Q: What does r²SCAN give for MgHfNi2 in P4/mmm?
A: The width of the photon-energy range with hyperbolic dispersion is 0.00 eV and the ⟨ε2^inter⟩ (800–2500 nm) is 19.

Q: What does r²SCAN with spin–orbit coupling give for ScAsS3 in Pnma (remark: The undoped crystal's own electrons and holes change the coefficient by 10 μV/K or more up to 10¹⁸ per cm³ at 900 K, and the second set's often at heavier doping and lower temperature too. Those values hang on the gap, and on giving electrons and holes the same relaxation time. r2SCAN usually makes a gap too narrow. HSE06 gives these bands a gap of 1.58 eV)?
A: The intrinsic Seebeck coefficient at 600 K with DOS scattering is -641 μV K⁻¹ and the intrinsic Seebeck coefficient at 900 K with DOS scattering is -570 μV K⁻¹.

Task: estimate the r²SCAN result for BiTlMgCl6 in #149.
Answer: lowest optical-branch frequency at the BZ center (negative for an imaginary mode) 26.06 cm-1, average high-frequency dielectric constant 3.272, long-wavelength index of refraction (isotropic average) 1.809 and Δn (ne − no) -0.064

Q: What does HSE06 give for CuBa2LiH6 in #225?
A: The computed minimum direct band gap is 1.97 eV and the computed Eg (with SOC) is 1.97 eV.

Q: What does HSE06 give for selenium incorporated on the silicon site in non-crystalline SiO2 (mean of the individual site values) (remark: this method missed its lab check; a learned potential made the glass; HSE06 spreads holes too much in silica; often inside a band)?
A: The vertical transition level (0 → -1) relative to the valence band maximum is 7.80 eV and the vertical (Franck–Condon) 0 → -1 transition level below the CBM is -0.31 eV.

Task: estimate the r²SCAN result for V3ScO9 in #15.
Answer: specific heat at constant volume at 298 K 0.685 J/g·K

Q: What does HSE06 give for neutral interstitial copper in Ga4SrBaO8 in #162 (42-site supercell, all Δμ = 0 relative to the elemental phases) (remark: doubtful: it includes the strain energy of another functional's geometry)?
A: The defect formation energy is 3.91 eV.

Task: estimate the r²SCAN result for Bi3Sc6As2Te in #12.
Answer: EFG tensor eigenvalue Vzz for As -1.39 ×10²¹ V/m², asymmetry parameter of the electric field gradient at As 0.56, As quadrupolar coupling constant CQ (absolute value) 10.5 MHz, highest-frequency As NQR line 5.49 MHz, EFG tensor eigenvalue Vzz for Te 3.25 ×10²¹ V/m² and asymmetry parameter of the electric field gradient at Te 0.86

Task: estimate the r²SCAN+rVV10 shifted to the HSE06 gap result for Sr2AcPaP4 in P2/m.
Answer: refractive index n (λ → ∞) 3.31, electronic part of the relative permittivity (εel) 11.0, refractive index at 589 nm 3.51, birefringence Δn at long wavelengths 0.289, birefringence Δn at 589 nm 0.699 and direct absorption onset at α = 1 μm⁻¹ 1.06 eV

Q: What does HSE06 give for SrZnGe in P63/mmc?
A: The computed energy band gap is 0.00 eV.

Task: estimate the r²SCAN+rVV10 result for Sr6Sb2PS in P21/c.
Answer: occupation n_3p per S atom 5.4 and centre of gravity of the occupied S 3p states with respect to the Fermi energy -4.29 eV

Q: What does r²SCAN+rVV10 give for SnPbLi2I6 in #146?
A: The nearest-neighbour Li–I distance is 2.93 Å, the nearest-neighbour Sn–I distance is 3.12 Å and the nearest-neighbour Pb–I distance is 3.20 Å.